First-principles data

| Compound | Symmetry | Method | Result |
|---|---|---|---|
| tetragonal LaNiCuP<sub>2</sub> | I-4m2, no. 119 | r²SCAN | interband contribution to ε<sub>2</sub> at 3 eV 12; interband contribution to ε<sub>2</sub> at 5 eV 9.3 |
| Zr2V3W | R-3m | rVV10 | DOS near E<sub>F</sub> (about ±0.4 eV) 1.404 states/eV per atom |